Computed values

MgWO4 in P2/c
functional: r2SCAN
elastic constant (C11): 215 GPa
elastic constant (C12): 125 GPa
elastic constant (C13): 104 GPa
elastic constant (C22): 218 GPa
elastic constant (C23): 105 GPa
elastic constant (C33): 141 GPa

C10H22MnN4O16P4 in P-1, triclinic, 5 GPa
functional: SOGGA
net magnetic moment: 0.09 μB/atom

Ca4GeSi in R-3m
functional: r2SCAN+SOC
remark: The undoped crystal's own electrons and holes change the coefficient by 10 μV/K or more up to 10¹⁹ per cm³ at 600 K and up to 10²⁰ at 900 K, and the second set's often at heavier doping and lower temperature too. Those values, of which some even have their sign reversed, hang on the gap, and on giving electrons and holes the same relaxation time. r2SCAN usually makes a gap too narrow
undoped conductivity over relaxation time (600 K): 0.017 ×10¹⁸ per Ω m s
undoped conductivity over relaxation time (900 K): 0.34 ×10¹⁸ per Ω m s

orthorhombic Al2Mo3O12, point defect Si(Al)
functional: r2SCAN with HSE06 band edges
remark: further charges may be stable
zero phonon line (hole capture at charge 0): 3.66 eV
relaxation energy (hole capture at charge 0): 1.04 eV
mean phonon energy (hole capture at charge 0): 98 meV
lower bound on the Huang Rhys factor (hole capture at charge 0): 10.6
classical barrier to nonradiative capture (hole capture at charge 0): 1.66 eV
emission peak if radiative (hole capture at charge 0): 2.62 eV

AlInP2(100) [P-4m2] [zincblende (110)]/InGaP2(112) [P-4m2] [zincblende (110)] heterojunction, lattice match 3
functional: r2SCAN+rVV10 with dielectric-dependent hybrid r2SCAN band edges
remark: not checked against measurements
valence offset (film less substrate): -0.28 eV
conduction offset (film less substrate): 0.19 eV

Y2Rh5InB2 in P4/mbm
functional: r2SCAN
resistivity times mean free path along worst axis: 35.8 ×10⁻¹⁶ Ω m²

CsSr2PuCl8 in Pmmm, orthorhombic
functional: r2SCAN+rVV10
site moments (Pu): 4.78 μB

Zn0.625Mg0.375S0.625Se0.375/HgxZn1−xS (x = 0.5) interface on Zn0.5625Cd0.4375S(001)
functional: HSE06+SOC
electron barrier from the first layer into the second: -1.292 eV
hole barrier from the first layer into the second: -0.315 eV
calculated first layer's gap: 3.177 eV
calculated second layer's gap: 1.571 eV